Computed values

triclinic C12H8CuIN4 [P-1, #2] was studied in r2SCAN+rVV10, where its theoretical lowest direct bandgap equals 1.34 eV and its theoretical fundamental gap including spin–orbit effects equals 1.26 eV.

rhombohedral BaAmCl6 [R-3, #148] was studied in r2SCAN+rVV10, where its volume magnetization μ_0M equals 0.23 T.

paracelsian-type SrGa2Si2O8 was studied in r2SCAN, where its ρ_calc equals 3.79 g cm⁻³, its energy relative to competing phases equals -26 meV atom⁻¹ and its cohesive energy per atom equals 5.82 eV atom⁻¹.

orthorhombic CuMnS2 [Pmma, #51] was studied in r2SCAN, where its m(Cu) equals -0.14 μB and its m(Mn) equals 3.90 μB.